C2HfS2Sc3 (space group P3m1), Hf_S^{0} (next to 3 Hf and 3 Sc), 32-site supercell by MS-PBEl -> density of states within about 0.4 eV of the Fermi level 0.289 states/eV per atom
CaNbS3 (space group Pm-3m) by r2SCAN+SOC -> energy of formation -1.4 eV/atom
Ba4O3 (space group R-3m) by r²SCAN -> phonon-limited resistivity at 300 K along the best direction in r2SCAN, with any correction for spin-orbit coupling 63.87 μΩ cm
wurtzite AlSb by HSE06+D3 -> calculated band gap 1.6 eV; vs experiment: AlSb (sphalerite, F-43m): band gap 1.58 eV (300 K, indirect)